Calculated properties

Crystal	Space group	System	Functional	Formation energy per atom [eV per atom]
In1 Zr2	I4/mmm, no. 139	-	SG4	-0.3
Ni6 O24 P7	P2₁/m, no. 11	-	r2SCAN+U	-2.1
Mn4AuS8	F-43m	-	r2SCAN	-0.7
Ag1 F24 Hg6 In1 O4 Si4	C2, no. 5	without spin polarization	r2SCAN	-2.4
Y8ZrN11	P4mm	-	r2SCAN	-1.7
Ag7 Cu1	R-3m, no. 166	-	r2SCAN	0.0
Be1 Pa2 Pt4 Si3	P-4m2, no. 115	-	r2SCAN	-1.0
Pd1 Sb2 Sr6	P-62m, no. 189	-	r2SCAN+rVV10	-0.8
Hf3 Te1	Pm-3m, no. 221	-	r2SCAN	-0.2
Bi1 P1 Sn4 Te4	Pnma, no. 62	-	r2SCAN	-0.2
Pd4CuGaAs	P4/mmm	-	r2SCAN	-0.4
V8Mo	I4/mmm	-	r2SCAN	0.0